Calculated properties

When a CrO₂ (110)/Zn₂SnO₄ (001) [spinel (100)] junction is calculated with r²SCAN+rVV10, the shortest interatomic distance across the interface is 1.88 Å and the interfacial dipole energy is 0.679 eV.
We ran r²SCAN+rVV10 on a body-centered cubic W (100)/ferroelectric orthorhombic HfO₂ (100) junction and found that its shortest interatomic distance across the interface is 2.00 Å and its interfacial dipole energy is -0.332 eV.
We ran r²SCAN+rVV10 on a PdCoO₂ (0001)/Bi₂MoO₆ (120) junction and found that its shortest interatomic distance across the interface is 1.98 Å and its interfacial dipole energy is -0.329 eV.
We ran r²SCAN+rVV10 on a Ni₃Ge (100)/cubic LaAlO₃ (100) junction and found that its shortest interatomic distance across the interface is 1.89 Å and its interfacial dipole energy is 2.32 eV.